First-principles data

* 2H-WSe2 (P63/mmc), Mo on W's site next to N on Se's site: r²SCAN binding energy (positive if they attract) (Mo_W(0) + N_Se(0) → Mo_W–N_Se(0)) -0.10 eV, binding energy (positive if they attract) (Mo_W(0) + N_Se(-1) → Mo_W–N_Se(-1)) -0.11 eV
* pyrochlore Y2Ir2O7: optB88-vdW density of states within about 0.4 eV of the Fermi level 0.436 states/eV per atom
* Tl4SnS4 (#14): r2SCAN+rVV10 hole mass (at 27° from [101]) 1.4 m_e, hole mass (along b) 1.5 m_e, hole mass (at 7° from [10−1]) 1.8 m_e
* Sr(OH)2 (#62), conduction electrons: r2SCAN + SOC Seebeck coefficient at 900 K (doping 1e+18 per cm³) -540 μV/K, Seebeck coefficient at 900 K (doping 1e+19 per cm³) -344 μV/K, Seebeck coefficient at 900 K (doping 1e+20 per cm³) -161 μV/K
* Li5ReO5 (C2/m): HSE06 calculated least direct gap 1.44 eV
* Y2PtAu (#38): r²SCAN mean Bader charge (Y) 1.74 e, mean Bader charge (Pt) -1.87 e, mean Bader charge (Au) -1.62 e
* KPbMnCl6 (#15): r2SCAN+U+rVV10 effective density of valence states at 300 K 8.7e+19 per cm³, distance to the next valence band of its spin 0.00 eV, distance to the valence top of the other spin 0.20 eV
* LaIrPH (#129): r²SCAN mean Bader basin volume (La) 20.9 Å³, mean Bader basin volume (Ir) 17.5 Å³, mean Bader basin volume (P) 17.8 Å³, mean Bader basin volume (H) 9.6 Å³
* Mg4Sb2O9 (P-3c1), O vacancy, site 6f at 0.29 0 0.25, in the growth that favours it most: r2SCAN with HSE06 band edges formation energy with Fermi level at valence band top (charge +2) -2.84 eV, formation energy with Fermi level at valence band top (charge +1) -0.09 eV, formation energy with Fermi level at valence band top (charge 0) 3.01 eV, formation energy with Fermi level at valence band top (charge -1) 7.72 eV, formation energy with Fermi level at valence band top (charge -2) 12.99 eV
* MnN (#139), +2% (001) biaxial strain, out-of-plane dimension fixed: HSE12 calculated band gap 0.00 eV
* In2(C2O4)(SeO3)2·4H2O (#2): r2SCAN+rVV10 formation energy -1.21 eV per atom
* W2Mo3Si3 (#72), (130) surface: r²SCAN surface energy 2.71 J/m²
* La3NiPt2ZnSn2 (Amm2): r²SCAN elastic constant (C44) 30.7 GPa, elastic constant (C55) 46.8 GPa, elastic constant (C66) 40.4 GPa
* amorphous silicon boron oxynitride (Si0.58B0.42O0.768N0.681): r2SCAN+rVV10 (remark: a learned potential made the glass) electronic dielectric constant 2.88, static dielectric constant 5.28
* interface between HfPd3 and CdSe (0001): r2SCAN with HSE06 band edges (remark: this method failed its lab check) electron barrier 0.09 eV, hole barrier 1.32 eV
* La2MgTiO6 (C2/m): r²SCAN elastic constant (C46) -11.1 GPa